Rb2TiI2Cl4 (space group I4/mmm, No. 139) was studied in r2SCAN with spin–orbit coupling, where its spin splitting ΔE_VB equals 0.00 meV, its k-linear spin-splitting coefficient of the valence band equals 0.00 eV Å, its CB spin splitting equals 0.00 meV and its spin-splitting coefficient α_CB equals 0.00 eV Å. RbNaHfS3 (space group C2/c, No. 15) was studied in r2SCAN with spin–orbit coupling, where its spin splitting ΔE_VB equals 0.00 meV, its k-linear spin-splitting coefficient of the valence band equals 0.00 eV Å, its CB spin splitting equals 0.00 meV and its spin-splitting coefficient α_CB equals 0.00 eV Å. Within r2SCAN with spin–orbit coupling, Ca6PbO8 (space group Fm-3m, No. 225) is found to have a spin splitting ΔE_VB of 0.00 meV, a k-linear spin-splitting coefficient of the valence band of 0.00 eV Å, a CB spin splitting of 0.00 meV and a spin-splitting coefficient α_CB of 0.00 eV Å. Within r2SCAN with spin–orbit coupling, C6H12O2N2 (space group P-1, No. 2) is found to have a spin splitting ΔE_VB of 0.00 meV, a k-linear spin-splitting coefficient of the valence band of 0.00 eV Å, a CB spin splitting of 0.00 meV and a spin-splitting coefficient α_CB of 0.00 eV Å. Fr2RbScI6 (space group Fm-3m, No. 225) was studied in r2SCAN with spin–orbit coupling, where its spin splitting ΔE_VB equals 0.00 meV, its k-linear spin-splitting coefficient of the valence band equals 0.00 eV Å, its CB spin splitting equals 0.00 meV and its spin-splitting coefficient α_CB equals 0.00 eV Å. SrIrF5 (space group C2/c) was studied in r2SCAN with spin–orbit coupling, where its spin splitting ΔE_VB equals 0.00 meV, its k-linear spin-splitting coefficient of the valence band equals 0.00 eV Å, its CB spin splitting equals 0.00 meV and its spin-splitting coefficient α_CB equals 0.00 eV Å. Within r2SCAN with spin–orbit coupling, NaMoO2(PO4) (space group P21/c, No. 14) is found to have a spin splitting ΔE_VB of 0.00 meV, a k-linear spin-splitting coefficient of the valence band of 0.00 eV Å, a CB spin splitting of 0.00 meV and a spin-splitting coefficient α_CB of 0.00 eV Å. AgScSnSe3 (space group Pnma, No. 62) was studied in r2SCAN with spin–orbit coupling, where its spin splitting ΔE_VB equals 0.00 meV, its k-linear spin-splitting coefficient of the valence band equals 0.00 eV Å, its CB spin splitting equals 0.00 meV and its spin-splitting coefficient α_CB equals 0.00 eV Å. C5H4BrNO (space group Pna21, No. 33) was studied in r2SCAN with spin–orbit coupling, where its spin splitting ΔE_VB equals 6 meV and its CB spin splitting equals 0.00 meV. C9H18N2O2 (space group P-1, No. 2) was studied in r2SCAN with spin–orbit coupling, where its spin splitting ΔE_VB equals 0.00 meV, its k-linear spin-splitting coefficient of the valence band equals 0.00 eV Å, its CB spin splitting equals 0.00 meV and its spin-splitting coefficient α_CB equals 0.00 eV Å. Within r2SCAN with spin–orbit coupling, C3H2F3N3S (space group P21/c, No. 14) is found to have a spin splitting ΔE_VB of 0.00 meV, a k-linear spin-splitting coefficient of the valence band of 0.00 eV Å, a CB spin splitting of 0.00 meV and a spin-splitting coefficient α_CB of 0.00 eV Å. Cs2KSn2Cl7 (space group I4/mmm, No. 139) was studied in r2SCAN with spin–orbit coupling, where its spin splitting ΔE_VB equals 0.00 meV, its k-linear spin-splitting coefficient of the valence band equals 0.00 eV Å, its CB spin splitting equals 0.00 meV and its spin-splitting coefficient α_CB equals 0.00 eV Å. Y2SiS5 (space group P21/c, No. 14) was studied in r2SCAN with spin–orbit coupling, where its spin splitting ΔE_VB equals 0.00 meV, its k-linear spin-splitting coefficient of the valence band equals 0.00 eV Å, its CB spin splitting equals 0.00 meV and its spin-splitting coefficient α_CB equals 0.00 eV Å. ordered Mg0.5Cd0.5S (space group P-4m2, No. 115) was studied in r2SCAN with spin–orbit coupling, where its spin splitting ΔE_VB equals 0.00 meV and its CB spin splitting equals 0.00 meV. Within r2SCAN with spin–orbit coupling, Ba4CaCu2O6(CO3) (space group Amm2) is found to have a spin splitting ΔE_VB of 5 meV, a k-linear spin-splitting coefficient of the valence band of 0.06 eV Å and a CB spin splitting of 0.00 meV. LiUO2(PO4)·4H2O (space group P4/n, No. 85) was studied in r2SCAN with spin–orbit coupling, where its spin splitting ΔE_VB equals 0.00 meV, its k-linear spin-splitting coefficient of the valence band equals 0.00 eV Å, its CB spin splitting equals 0.00 meV and its spin-splitting coefficient α_CB equals 0.00 eV Å. CaGa2P2 (space group R-3m, No. 166) was studied in r2SCAN with spin–orbit coupling, where its spin splitting ΔE_VB equals 0.00 meV, its k-linear spin-splitting coefficient of the valence band equals 0.00 eV Å, its CB spin splitting equals 0.00 meV and its spin-splitting coefficient α_CB equals 0.00 eV Å. KPbHF6 (space group P1) was studied in r2SCAN with spin–orbit coupling, where its spin splitting ΔE_VB equals 3 meV and its CB spin splitting equals 0.00 meV. Within r2SCAN with spin–orbit coupling, Na4ThMo4O16 (space group I41/a, No. 88) is found to have a spin splitting ΔE_VB of 0.00 meV, a k-linear spin-splitting coefficient of the valence band of 0.00 eV Å, a CB spin splitting of 0.00 meV and a spin-splitting coefficient α_CB of 0.00 eV Å. Within r2SCAN with spin–orbit coupling, RhPTe (space group P21/c, No. 14) is found to have a spin splitting ΔE_VB of 0.00 meV, a k-linear spin-splitting coefficient of the valence band of 0.00 eV Å, a CB spin splitting of 0.00 meV and a spin-splitting coefficient α_CB of 0.00 eV Å. Within r2SCAN with spin–orbit coupling, LuTeAt (space group Pmmn) is found to have a spin splitting ΔE_VB of 0.00 meV, a k-linear spin-splitting coefficient of the valence band of 0.00 eV Å, a CB spin splitting of 0.00 meV and a spin-splitting coefficient α_CB of 0.00 eV Å. Sb2OS2 (space group P4/nmm, No. 129) was studied in r2SCAN with spin–orbit coupling, where its spin splitting ΔE_VB equals 0.00 meV, its k-linear spin-splitting coefficient of the valence band equals 0.00 eV Å, its CB spin splitting equals 0.00 meV and its spin-splitting coefficient α_CB equals 0.00 eV Å. Within r2SCAN with spin–orbit coupling, ordered Cs0.5Li0.5AcO2 (space group Cmcm, No. 63) is found to have a spin splitting ΔE_VB of 0.00 meV, a k-linear spin-splitting coefficient of the valence band of 0.00 eV Å, a CB spin splitting of 0.00 meV and a spin-splitting coefficient α_CB of 0.00 eV Å. Within r2SCAN with spin–orbit coupling, Cs2CaSnCl6 (space group Fm-3m, No. 225) is found to have a spin splitting ΔE_VB of 0.00 meV, a k-linear spin-splitting coefficient of the valence band of 0.00 eV Å, a CB spin splitting of 0.00 meV and a spin-splitting coefficient α_CB of 0.00 eV Å.